Computed values

Q: What does HSE06 with spin–orbit coupling give for a GaSb₀.₃₁₂₅As₀.₆₈₇₅/GaSb₀.₁₈₇₅As₀.₈₁₂₅ heterostructure on a (001) GaAs substrate?
A: The CBM of GaSb0.1875As0.8125 relative to GaSb0.3125As0.6875 is -0.0860 eV, the VBM of GaSb0.3125As0.6875 relative to GaSb0.1875As0.8125 is 0.167 eV, the computed band gap of GaSb0.3125As0.6875 is 0.909 eV and the computed band gap of GaSb0.1875As0.8125 is 0.989 eV.

Q: What does r2SCAN and r2SCAN+rVV10 give for Cd₂Sn₂AsP₃ (C2, #5)?
A: The static εr is 14.1.